Crystal & Symmetry & Method & Result \\
\hline
stibnite-type Bi$_{2}$S$_{3}$ & - & HSE06 & unit cell volume (20 atoms) 521.4 Å³ \\
orthorhombic AlTi$_{2}$Ge$_{3}$ & No. 38 & r²SCAN+rVV10 & unit cell volume 188.3 Å³; number of formula units Z 2 \\
K2Lu5Au3O10 & R-3m & r²SCAN+rVV10 & unit cell volume (hexagonal axes, Z = 3) 914.4 Å³ \\
rock-salt BaSe & Fm-3m & PET-OMat-S (machine-learned potential) & unit cell volume (Z = 4) 299.1 Å³ \\
orthorhombic Ba$_{3}$PN & No. 26 & r²SCAN+rVV10 & unit cell volume (10 atoms) 308.3 Å³ \\
monoclinic HgNaSe & No. 12 & r²SCAN & unit cell volume (Z = 4) 343.5 Å³ \\
tetragonal GaCuLaGe$_{2}$ & No. 107 & r²SCAN & unit cell volume 194.6 Å³; number of atoms in the cell 10 \\
trigonal Ti$_{4}$Mg$_{2}$CN & No. 164 & PET-MAD-S 1.6 (machine-learned potential) & unit cell volume (Z = 1) 118.7 Å³; volume per atom 14.84 Å³ \\
Au & Fm-3m & EAM (force field) & unit cell volume 67.92 Å³; number of atoms in the cell 4 \\
Sc3Mg3In2 & P4/mmm & r²SCAN & unit cell volume 358.2 Å³; number of atoms in the cell 16 \\
orthorhombic Ga$_{2}$AuAgSe$_{4}$ & No. 39 & PBEsol & unit cell volume 788.8 Å³; number of formula units Z 4; volume per atom 24.65 Å³ \\
trigonal Zn$_{2}$CdS$_{2}$Se & No. 156 & PBEsol & unit cell volume 131.9 Å³; number of formula units Z 1 \\
Sr3Al2Cd4 & C2/m & r²SCAN & unit cell volume (18 atoms) 508.4 Å³ \\
cubic CdSe & No. 216 & PBE+D3(BJ)+SOC & unit cell volume 229.6 Å³; number of atoms in the cell 8; volume per atom 28.70 Å³ \\
hexagonal Ga$_{2}$Zr & No. 191 & SOGGA & unit cell volume 51.39 Å³; number of formula units Z 1; volume per atom 17.13 Å³ \\
TaSbO5 & Cmcm & r²SCAN & unit cell volume (Z = 4) 509.9 Å³; volume per atom 18.21 Å³ \\